DFT results

According to r²SCAN+rVV10, KFrSb3 in Fmmm, #69 has a Bader volume averaged over Fr sites of 47.7 Å^3, a Bader volume averaged over K sites of 23.8 Å^3 and a Bader volume averaged over Sb sites of 49.0 Å^3. At the r2SCAN level, Rb2YbP2O7 in C2/c shows a shortest P–O bond length of 1.51 angstrom, a shortest Yb–O bond length of 2.36 angstrom and a shortest Rb–O bond length of 2.85 angstrom.